HSE06 run on tetragonal HfZr4Hg (P4/mmm) finished: computed band gap = 0.00 eV